crystal & symmetry & theory & result \\
\hline
Ba$_{8}$Au$_{2}$Zn & P1, #1 & r²SCAN & NN Ba–Au separation 3.22 angstrom; NN Ba–Zn separation 3.31 angstrom \\
Ca$_{2}$GeS$_{4}$ & Ama2, #40 & r²SCAN & NN Ge–S separation 2.21 angstrom; NN Ca–S separation 2.72 angstrom \\
Sb$_{2}$PoSe$_{2}$ & R3m, #160 & r²SCAN+rVV10 & NN Sb–Se separation 2.83 angstrom; NN Sb–Po separation 3.03 angstrom \\
PtAuZn & Amm2 & r²SCAN & NN Pt–Zn separation 2.68 angstrom; NN Pt–Au separation 2.75 angstrom; NN Au–Zn separation 2.76 angstrom \\